Calculated properties

IrRu2Ti3 [I4/mmm, tetragonal], +2.4% biaxial (001) strain at constant perpendicular cell length / PBEsol+DMFT / electronic heat capacity coefficient γ 12.912 mJ/(mol K²)
Cr2ZnN [Cmcm] / PBEsol+DMFT / electronic heat capacity coefficient γ 12.452 mJ/(mol K²)
B4InMn2W [Pmmm, orthorhombic] / PBEsol+DMFT / electronic heat capacity coefficient γ 50.016 mJ/(mol K²)
Al2CoPt [R3, rhombohedral] / PBEsol+DMFT / electronic heat capacity coefficient γ 9.016 mJ/(mol K²)
Sc2FeGa4Sn2 [I4/mmm] / PBEsol+DMFT / electronic heat capacity coefficient γ 6.408 mJ/(mol K²)
CoLaRh [Imma, orthorhombic] / PBEsol+DMFT (remark: not the ground state) / electronic heat capacity coefficient γ 21.567 mJ/(mol K²)
CoNi2Ga [P4/mmm] / PBEsol+DMFT / electronic heat capacity coefficient γ 76.24 mJ/(mol K²)
HfMoTaW [Cmm2, orthorhombic], with the lattice vectors of TiTaWMo / PBEsol+DMFT / electronic heat capacity coefficient γ 8.696 mJ/(mol K²)